DFT (LDA) predicts that Mg2Pb (Fm-3m) has a conventional cell volume of 307.7 Å³ and a number of atoms in the cell of 12.
SG4 predicts that monoclinic Ca₂Sn₂Zn (C2/m) has a conventional cell volume of 514.8 Å³ and a number of atoms in the cell of 20.
DFT (r2SCAN) gives hexagonal Ga₆LaSc₂ (P6/mmm) a conventional cell volume of 184.5 Å³ and a number of formula units Z of 1.
PET-OMat-S+D3(BJ) (machine-learned potential) gives rhombohedral SSeW (R3m) a conventional cell volume (hexagonal axes, 9 atoms) of 168.1 Å³.